DFT results

formula & symmetry & theory & remark & result \\
\hline
Sc$_2$Ir$_3$Ga$_9$ & Cmcm, orthorhombic & DFT-r2SCAN & - & conventional cell volume (Z = 4) 887.6 Å³ \\
ZnCdSe$_2$ & Cm, monoclinic & DFT-HSE06 & - & conventional cell volume 415.7 Å³; number of formula units Z 4; volume per atom 25.98 Å³ \\
HfSnS$_4$ & I4$_1$/a, tetragonal & DFT-PBE & - & conventional cell volume (24 atoms) 508.6 Å³ \\
BeAg2SnS4 (beryllium silver tin sulfide) & I-42m & DFT-PBEsol & - & conventional cell volume (Z = 2) 327.9 Å³ \\
MgSc2Se & R-3m & r²SCAN+D3(BJ)-ATM & - & conventional cell volume (hexagonal axes, Z = 3) 271.5 Å³ \\
Cu$_3$Ag & Cmmm, orthorhombic & DFT-r2SCAN & - & conventional cell volume 207.4 Å³; number of formula units Z 4 \\
NaGdS2 & R-3m & DFT-PBE & - & conventional cell volume (hexagonal axes) 282.4 Å³; number of formula units Z 3 \\
Ag$_2$GaAlO$_4$ & Pmma, orthorhombic & DFT-PBEsol & - & conventional cell volume 183.0 Å³; number of atoms in the cell 16 \\
NbSi$_5$C$_6$ & P$\bar{4}$m2, tetragonal & DFT-PBEsol & - & conventional cell volume (12 atoms) 131.5 Å³ \\
VPt$_4$ & C2/m, monoclinic & DFT-PBEsol & - & conventional cell volume (Z = 2) 145.3 Å³; volume per atom 14.53 Å³ \\
GdRu$_3$Si$_2$ & P6/mmm, hexagonal & MACE-MPA-0 (machine-learned potential) & - & conventional cell volume (6 atoms) 98.75 Å³ \\
MnFe$_{15}$ & Pm$\bar{3}$m, cubic & DFT-r2SCAN & doubtful: the run may have ended in a false, metastable or unconverged electronic or spin state & conventional cell volume (Z = 1) 191.9 Å³; volume per atom 11.99 Å³ \\
2H-tungsten diselenide & - & rev-vdW-DF2 & - & conventional cell volume (Z = 2) 123.8 Å³ \\
Ga2Ti5N3 & R-3m & DFT-r2SCAN & - & conventional cell volume (hexagonal axes) 366.0 Å³; number of atoms in the cell 30 \\
YInSe$_2$Br$_2$ & Pmm2, orthorhombic & r²SCAN+rVV10 & - & conventional cell volume 176.0 Å³; number of formula units Z 1 \\
ZrGeSi$_4$O$_{12}$ & C222, orthorhombic & rigid-ion Morse (force field) & - & conventional cell volume 583.5 Å³; number of atoms in the cell 36; volume per atom 16.21 Å³ \\
Fe6GeSi & P4/mmm & DFT-r2SCAN & - & conventional cell volume 93.20 Å³; number of formula units Z 1; volume per atom 11.65 Å³ \\
Hf$_4$InGe$_7$ & I$\bar{4}$m2, tetragonal & DFT-r2SCAN & - & conventional cell volume (24 atoms) 437.3 Å³ \\
ZnSnAsP & Cc, monoclinic & DFT-r2SCAN & - & conventional cell volume (16 atoms) 382.3 Å³ \\
LuScSi$_2$O$_7$ & C2, monoclinic & DFT-PBEsol & - & conventional cell volume (22 atoms) 263.7 Å³ \\
KAc2GaSe5 & I4/mcm & DFT-HSE06 & - & conventional cell volume 1069 Å³; number of atoms in the cell 36 \\
TaW$_2$Mo & Pmmm, orthorhombic & DFT-r2SCAN & - & conventional cell volume 65.00 Å³; number of formula units Z 1 \\
PtSiSb & Pbca, orthorhombic & HSE06+D3 & - & conventional cell volume (24 atoms) 442.1 Å³; volume per atom 18.42 Å³ \\
TaW$_6$Al & R$\bar{3}$m, rhombohedral & DFT-PBEsol & - & conventional cell volume (hexagonal axes, 24 atoms) 378.0 Å³ \\